r2SCAN meta-GGA run on Fe1 Ir2 Ti1 (Fm-3m) finished: net magnetic moment μ = 1.07 μB per atom
r2SCAN meta-GGA run on Co1 Zr2 (C2/m) finished: net magnetic moment μ = 0.00 μB per atom
r2SCAN+U run on Bi2NiMnO6 (C2/c) finished: net magnetic moment μ = 0.50 μB per atom; vs expt.: Bi2NiMnO6 (monoclinic double perovskite, C2): saturation moment per atom = 0.41 μB (ceramic, 5 K, magnetic hysteresis loop)
r2SCAN meta-GGA run on O4 Pu1 Rb2 Y1 (P2/m) finished: net magnetic moment μ = 0.00 μB per atom
HSE06+D3 run on Hf2 S3 Se3 (Pm) finished: net magnetic moment μ = 0.00 μB per atom
mBEEF run on WV4C5 (P-6m2), on the lattice of WMo4C5 finished: net magnetic moment μ = 0.37 μB per atom
r2SCAN meta-GGA run on α-MnMoO₄ finished: net magnetic moment μ = 0.00 μB per atom
r2SCAN meta-GGA run on RbAg3Au2 (Cmcm) finished: net magnetic moment μ = 0.00 μB per atom
r2SCAN meta-GGA run on Ge1 S1 Se1 (P2₁/c) finished: net magnetic moment μ = 0.00 μB per atom
r2SCAN meta-GGA run on As1 C3 Nb2 Zr2 (P6₃/mmc) finished: net magnetic moment μ = 0.00 μB per atom
r2SCAN+U run on Cr1 Cu2 Ga1 O4 (P-3m1) finished: net magnetic moment μ = 0.00 μB per atom
r2SCAN-L run on FeMnPt3Ni (P4mm), at 6 GPa (remark: not the ground state) finished: net magnetic moment μ = 1.30 μB per atom
r2SCAN+rVV10 run on B1 Cr2 In1 S6 (R-3) finished: net magnetic moment μ = 0.00 μB per atom
r2SCAN meta-GGA run on Ru1 Sb1 Sc4 (P2₁/m) finished: net magnetic moment μ = 0.00 μB per atom
DFT (PBEsol) run on Cl1 O1 V1 (Pmmn) (remark: in its own antiferromagnetic order) finished: net magnetic moment μ = 0.00 μB per atom
LAK run on Cr4 La1 Se8 (R-3m), ferromagnetic configuration finished: net magnetic moment μ = 0.85 μB per atom
RPBE run on HoIr (Pm-3m) (remark: 4f moments left out) finished: net magnetic moment μ = 0.00 μB per atom
r2SCAN+U run on Cr4 Gd3 La1 O12 (Pm) finished: net magnetic moment μ = 0.35 μB per atom
PBEsol+SOC run on Eu1 In2 Mg6 (P4/mmm) finished: net magnetic moment μ = 0.76 μB per atom
r2SCAN meta-GGA run on C1 Fe16 Si7 U6 (Fm-3m) finished: net magnetic moment μ = 0.73 μB per atom
r2SCAN meta-GGA run on B6 Cr2 V3 (Cmmm) finished: net magnetic moment μ = 0.00 μB per atom
r2SCAN+rVV10 run on Al1 Cr1 Ge1 Se5 (P2/c) (remark: the magnetic order is undecided) finished: net magnetic moment μ = 0.00 μB per atom
B1WC run on Cu2 Mn2 Ni1 O6 (R3) finished: net magnetic moment μ = 0.18 μB per atom
rVV10+SOC run on S1 Sb1 U1 (P4/nmm) finished: net magnetic moment μ = 0.73 μB per atom
DFT-LDA run on Co1 Ni4 Pt3 (Imm2), +2% isotropic strain within the (100) plane finished: net magnetic moment μ = 0.66 μB per atom
DFT (PBE) run on Cr1 F3 (R-3c) (remark: in its own antiferromagnetic order) finished: net magnetic moment μ = 0.00 μB per atom
r2SCAN meta-GGA run on Cr2 Gd1 Na1 O8 (I-4m2) finished: net magnetic moment μ = 0.58 μB per atom
DFT (PBEsol) run on Mn1 Sn2 (I4/mcm), -1.2% isotropic strain within the (110) plane finished: net magnetic moment μ = 0.68 μB per atom
HSE06 hybrid DFT run on Cu1 Fe1 Ir6 (P4/mmm), fixed FePt₆Cu cell finished: net magnetic moment μ = 0.85 μB per atom
r2SCAN+U run on Ag2CuNpO6 (C2/m) finished: net magnetic moment μ = 0.01 μB per atom
DFT (PBEsol) run on C1 Fe1 Si1 (C2/m), ferromagnetic configuration finished: net magnetic moment μ = 0.15 μB per atom
r2SCAN+rVV10 run on Br1 Ce1 F1 I1 (R3m) finished: net magnetic moment μ = 0.00 μB per atom